{"formula": "rhombohedral YSc2S", "sg": "R3m, #160", "xc": "r²SCAN", "site moments (Y) [μB]": 0.34}
{"formula": "tetragonal Nb3Mo2", "sg": "I4/mmm, #139", "xc": "r²SCAN", "colour CIELAB (L*)": 82, "colour CIELAB (a*)": 1, "colour CIELAB (b*)": 0.00, "colour CIELAB (C*)": 1}
{"formula": "ZnGa2O4(100)/CdSnAs2(100) interface", "xc": "r2SCAN+rVV10 with HSE06 band edges", "valence offset (film less substrate) [eV]": -2.98, "conduction offset (film less substrate) [eV]": 1.25}
{"formula": "rhombohedral Ni2FeTaO6", "sg": "R3, #146", "case": "at T = 600 K", "xc": "r2SCAN+U", "frequency below which heat is carried (50%) [cm-1]": 66, "frequency below which heat is carried (90%) [cm-1]": 182}
{"formula": "Cmcm ZrSi2(010) on Fd-3m Bi2Ir2O7(100)", "xc": "r2SCAN+rVV10", "work of separation [J/m²]": 4.32, "shortest distance across [Å]": 1.89, "contact potential [eV]": 0.05}
{"formula": "rhombohedral Cd3ZnSeTe3", "sg": "R3m, #160", "xc": "PBEsol", "theoretical smallest direct gap [eV]": 0.380}
{"formula": "tetragonal Ta3WOs", "sg": "I4mm, #107", "xc": "r²SCAN", "volume [Å³ per atom]": 17}
{"formula": "γ-triphosphorus pentanitride", "xc": "r²SCAN", "remark": "signs depend on the cell's orientation", "electrons' part of the Pockels coefficient (r33) [pm/V]": 1.16, "electrons' part of the Pockels coefficient (r23) [pm/V]": 0.63, "electrons' part of the Pockels coefficient (r42) [pm/V]": 0.68, "electrons' part of the Pockels coefficient (r51) [pm/V]": -0.33, "electrons' part of the Pockels coefficient (r13) [pm/V]": -0.27}
{"formula": "cubic SrLaAuGe", "sg": "F-43m, #216", "xc": "r²SCAN", "interband ε2 (3 eV)": 6.9, "interband ε2 (5 eV)": 6.2}
{"formula": "melilite-type Sr2MgGe2O7", "xc": "r²SCAN", "bulk over shear modulus": 2.15, "longitudinal sound speed [km/s]": 5.65, "transverse sound speed [km/s]": 3.03, "mean sound speed [km/s]": 3.38, "Debye temperature [K]": 410, "minimum lattice thermal conductivity [W/(m K)]": 1.1}
{"formula": "LiLa2MoO6", "sg": "P21/c", "xc": "r2SCAN+U", "elastic constant (C46) [GPa]": -3.5}
{"formula": "tetragonal YFe2Al2C", "sg": "P4/mmm, #123", "xc": "r²SCAN", "elastic constant (C11) [GPa]": 259, "elastic constant (C12) [GPa]": 62.9, "elastic constant (C13) [GPa]": 71.8, "elastic constant (C33) [GPa]": 207, "elastic constant (C44) [GPa]": 95.1, "elastic constant (C66) [GPa]": 89.5}